EuWO4 (I41/a) by r2SCAN meta-GGA => mh* (ab plane) 32 mₑ
TiCuB (R3m) by PET-OMat-S (machine-learned potential) (remark: without LO-TO splitting) => maximum zone-center phonon frequency (no LO-TO splitting) 959 cm-1
Cs2La10Co2I17 (C2/m) by r2SCAN+rVV10 => E_hull 0.0 meV/atom, cohesive energy (E_coh) 4.01 eV atom⁻¹, mass per unit volume 5.10 g/cm3, DFT+SOC formation energy -1.463 eV atom⁻¹
Mo3WTe8 (Imm2), -2.4% uniaxial strain along [100] by r2SCAN+rVV10 (remark: doubtful: two programs disagree under rev-vdW-DF2) => elastic strain energy 6.234 meV/atom
B3AsO6 (R3) by r2SCAN+rVV10 => rigidity modulus 32 GPa, modulus of elasticity in tension 73 GPa
In6MoO12 (R-3), at 300 K by r2SCAN meta-GGA => CV per unit volume 2.66 MJ/(m³ K), force from third-order IFCs as % of that from second-order IFCs at classical thermal displacements 16
terbium tetraboride (P4/mbm) by r2SCAN+D4 => single-crystal elastic constant C33 466 GPa, single-crystal elastic constant C44 122 GPa, single-crystal elastic constant C66 144 GPa
Ba2MnB2O6 (C2/m), no spin by r2SCAN meta-GGA => total energy relative to the ferromagnetically initialized calculation 3425 meV per Mn atom
Sc4CoNi2Pt (R-3m) by r2SCAN meta-GGA => Sc 3d partial density of states at the Fermi level per eV per Sc atom 0.36, Co 3d partial density of states at the Fermi level per eV per Co atom 0.18, Ni 3d partial density of states at the Fermi level per eV per Ni atom 0.44, Pt 5d partial density of states at the Fermi level per eV per Pt atom 0.17
LaF3 (P63/mmc), +2% uniaxial strain along [0001], other dimensions held by HSE06 hybrid DFT => photon energy at which the absorption coefficient reaches 10 μm⁻¹ 9.834 eV, 589 nm reflectivity 5.453 %, real refractive index (589 nm) 1.609, optical constant k at λ = 589 nm 0.000, real refractive index (193 nm) 1.709, optical constant k at λ = 193 nm 0.000 [experiment: unstrained LaF3 (P-3c1): refractive index = 1.601 (single crystal, at 632.8 nm, 300 K)]
CsLiSrBr4 (P21/m) by r2SCAN+rVV10 => Bader volume averaged over Cs sites 39.8 Å^3, Bader volume averaged over Li sites 3.5 Å^3, Bader volume averaged over Sr sites 19.9 Å^3, Bader volume averaged over Br sites 41.9 Å^3
film of tetragonal TiAl3(001) on cubic SnF3(100) by r2SCAN+rVV10 with HSE06 band edges (remark: this method failed a lab check: a barrier's change between two metals on one substrate) => Schottky barrier to the conduction band 1.10 eV, Schottky barrier to the valence band 2.87 eV